Crystal & Symmetry & Functional & Remark & Result \\
\hline
cubic ordered ZnSe$_{0.25}$S$_{0.75}$ & P$\bar{4}$3m, #215 & Stillinger-Weber (force field) & - & unit cell volume 166.5 Å³; number of atoms in the cell 8 \\
hexagonal CrRu$_3$ & P$\bar{6}$m2, #187 & GGA-PBEsol & - & unit-cell volume (4 atoms) 51.56 Å³ \\
trigonal YAlInN$_3$ & P3m1, #156 & GGA-PBEsol & - & cell volume (Z = 1) 70.43 Å³ \\
rhombohedral Cu$_2$GeI$_4$ & R$\bar{3}$m, #166 & r2SCAN+rVV10 & - & volume of the conventional unit cell (hexagonal axes, 21 atoms) 632.5 Å³ \\
orthorhombic BeMg$_2$SSe$_2$ & Imm2, #44 & PET-OMAD-S (machine-learned potential) & - & unit cell volume 259.1 Å³; number of formula units Z 2 \\
InSc & P4/mmm & PET-OMat-S (machine-learned potential) & - & unit cell volume 45.17 Å³; number of formula units Z 1 \\
orthorhombic magnesium dihydride (MgH$_2$) & Pnma, #62 & GGA-PBE & - & volume of the conventional unit cell 99.96 Å³; number of atoms in the cell 12 \\
tetragonal Zr$_2$AuCu & P4/mmm, #123 & PET-OMat-S (machine-learned potential) & doubtful: it relaxed to a cell whose proportions differ from the given one's by over 8% & volume of the unit cell (4 atoms) 75.15 Å³; volume per atom 18.79 Å³ \\
NbRh$_{2}$Ru$_{2}$W & Imm2 & SevenNet-0 (machine-learned potential) & - & volume of the unit cell 184.0 Å³; number of formula units Z 2; volume per atom 15.33 Å³ \\
Ti2TaNbC4 & P4mm & r2SCAN+SOC & - & volume of the conventional unit cell (8 atoms) 85.66 Å³ \\
orthorhombic LuMoO$_3$ & Pnma, #62 & r²SCAN & - & volume of the conventional unit cell (20 atoms) 237.0 Å³ \\
rhombohedral In$_2$Ga$_2$SbAs$_3$ & R3m, #160 & PET-OMat-S (machine-learned potential) & - & cell volume V (hexagonal axes) 679.9 Å³; number of formula units Z 3 \\
Sn2GeSiO8 & P3 & SevenNet-l3i5 (machine-learned potential) & - & volume of the unit cell 248.6 Å³; number of atoms in the cell 12 \\
Ba2InZrO5F & P4mm, no. 99 & HSE06 & - & conventional cell volume (Z = 1) 150.7 Å³ \\
orthorhombic Pb$_2$HfSnO$_6$ & Imm2, #44 & GGA-PBEsol & - & unit cell volume 299.3 Å³; number of formula units Z 2; volume per atom 14.96 Å³ \\
tetragonal Hf$_3$Ru$_2$Ga & P4/mmm, #123 & r²SCAN & - & cell volume V (6 atoms) 103.8 Å³; volume per atom 17.29 Å³ \\
trigonal PbTiN$_2$ & P3m1, #156 & PET-MAD-S 1.6+D3(BJ) (machine-learned potential) & - & unit cell volume (4 atoms) 66.75 Å³ \\
orthorhombic Fe$_2$Se$_3$S & Pmn2$_1$, #31 & r2SCAN+rVV10 & - & volume of the conventional unit cell 186.5 Å³; number of formula units Z 2 \\
Mo2Co & Fm-3m & LDA & - & unit cell volume 178.9 Å³; number of atoms in the cell 12 \\
monoclinic Sr$_3$In$_2$UO$_9$ & P2$_1$/c, #14 & r²SCAN & - & cell volume (Z = 4) 866.4 Å³ \\
rhombohedral V$_3$Ru$_3$Ga$_2$ & R3m, #160 & GGA-PBEsol & - & cell volume V (hexagonal axes, 24 atoms) 316.4 Å³ \\
hexagonal KMo$_3$S$_3$ & P6$_3$/m, #176 & r²SCAN & - & unit cell volume 300.6 Å³; number of formula units Z 2 \\
monoclinic YTaS$_4$ & P2/m, #10 & r2SCAN+D3(BJ) & - & cell volume 137.6 Å³; number of formula units Z 1; volume per atom 22.93 Å³ \\
monoclinic Ag$_2$Sb$_8$O$_{21}$ & C2/m, #12 & SevenNet-l3i5 (machine-learned potential) & - & cell volume V (Z = 2) 746.4 Å³; volume per atom 12.04 Å³ \\
trigonal ordered CdS$_{0.5}$Te$_{0.5}$ & P3m1, #156 & LDA & - & volume of the unit cell 115.1 Å³; number of atoms in the cell 4; volume per atom 28.78 Å³ \\
orthorhombic ordered Sn$_{0.5}$Ge$_{0.5}$O$_2$ & Cmmm, #65 & GGA-PBE & - & unit-cell volume (12 atoms) 133.9 Å³ \\
cubic TiTaMnNi & F$\bar{4}$3m, #216 & rev-vdW-DF2 & - & cell volume V 218.8 Å³; number of atoms in the cell 16 \\
alpha-FePO4 & P3121 & GGA-PBE & - & unit cell volume (Z = 3) 271.1 Å³ \\
tetragonal In$_2$TeS$_4$ & I4/m, #87 & r2SCAN+rVV10 & - & conventional cell volume (14 atoms) 357.7 Å³ \\
hcp metallic silver & P6$_3$/mmc, #194 & GFN1-xTB (tight binding) & - & unit cell volume (2 atoms) 37.82 Å³ \\
TiAlN2 & P4/nmm & GGA-PBEsol & - & unit cell volume 70.87 Å³; number of atoms in the cell 8 \\
monoclinic TlInHfZrO$_6$ & Cm, #8 & MACE-MPA-0 (machine-learned potential) & - & unit cell volume (Z = 2) 417.0 Å³ \\